Simulation summary

crystal, space group, case, theory, remark, "near-Fermi-level density of states (DOS, window half-width ≈ 0.4 eV) [states/eV per atom]"
rocksalt niobium(IV) carbide, -, -, DFT (PBEsol), -, 0.355
hexagonal YbPt2B, P6222, "neutral B vacancy, 36 atoms per supercell", r²SCAN+SOC, "doubtful: the average over energy may be far from the value at the Fermi level itself, and can even change the other way", 2.849